Calculated properties

Sr2Ni2As2N (space group C2/m), (010) surface, 9.9 Å film
functional: HSEsol
workfunction: 3.84 eV

LaOs4B4 (space group P42/n), (110) face, terminated by B over Os
functional: r2SCAN meta-GGA
workfunction: 5.24 eV

Au2TiAl (space group Fm-3m), (110) surface, ending in Au2TiAl over Au2TiAl
functional: r2SCAN meta-GGA
workfunction: 4.63 eV

Ti3W (space group P21/m), (012) face, terminated by Ti3W over Ti3W
functional: r2SCAN meta-GGA
workfunction: 4.39 eV

HfZr2Ti2N5 (space group Immm), (010) surface, 8.9 Å film
functional: HSE06 hybrid DFT
workfunction: 2.17 eV

LaAl2Si2 (space group P-3m1), (01-13) face
functional: r2SCAN meta-GGA
workfunction: 4.09 eV

UNiAs2 (space group P4/nmm), (100) face
functional: r2SCAN meta-GGA
workfunction: 4.02 eV

Ta7Nb8C16Bi (space group P-1), (10-3) face
functional: r2SCAN meta-GGA
workfunction: 3.51 eV

Ti6O2N (space group P-31m), (0001) face, terminated by a half layer of O over 3 Ti
functional: r2SCAN meta-GGA
workfunction: 4.13 eV

ScNi (space group Pm-3m), (110) face, spin-restricted
functional: r2SCAN meta-GGA
workfunction: 3.58 eV

Na2MnTiS4 (space group P2/m), (010) surface
functional: r2SCAN meta-GGA
workfunction: 4.50 eV

AuAg (space group Pmma), (001) face, 20.0 Å slab
functional: r2SCAN meta-GGA
workfunction: 4.92 eV

ErPt5 (space group P6/mmm), (20-21) face
functional: r2SCAN meta-GGA
workfunction: 4.73 eV

MnGaB (space group Cmmm), (110) face, 11.1 Å slab
functional: optB88-vdW
workfunction: 4.49 eV

Ca2CuO3 (space group Immm), (100) face, 4.8 Å slab
functional: HSEsol
workfunction: 3.53 eV

NbMo2Al8, thin film exposing the (100) face, thickness ≈ 14 Å, indices referred to the ordered cell
functional: HSE06 hybrid DFT
workfunction: 3.74 eV

body-centered cubic Ta, (001) face, 14.8 Å slab
functional: HSE06 hybrid DFT
workfunction: 3.73 eV
experiment: work function 4.15 eV (single crystal, (001) face)

AuSbTe4 (space group P-3m1), (0001) face
functional: r2SCAN+D4
workfunction: 4.83 eV

Y3Pd2Si3 (space group Cmcm), (010) face, terminated by 2 Y over 2 Si
functional: r2SCAN meta-GGA
workfunction: 3.27 eV

MoCo2Al (space group Fm-3m), (110) face, 6.2 Å slab
functional: HSE06 hybrid DFT
remark: doubtful
workfunction: 4.58 eV

Mg3RhGa2 (space group Immm), (001) face, 7.7 Å slab
functional: r2SCAN+SOC
workfunction: 3.64 eV

Li2AuSn2 (space group I41/amd), (001) surface, 4.9 Å film
functional: PBEsol+D3
workfunction: 3.33 eV

Sc5Co4Sn (space group P4/mmm), (110) face, 4.3 Å slab
functional: DFT (PBEsol)
workfunction: 3.34 eV

tetragonal Fe3B (space group I-4), (001) face
functional: r2SCAN meta-GGA
workfunction: 4.76 eV